1. LiAg₂PS₄ [I-4]: r2SCAN meta-GGA shortest P–S bond length 2.06 Å, shortest Li–S bond length 2.41 Å, shortest Ag–S bond length 2.53 Å
2. Pr-Tl compound Pr₃Tl [Pm-3m]: r2SCAN meta-GGA principal component of the electric field gradient at the thallium site 0.00 ×10²¹ V/m²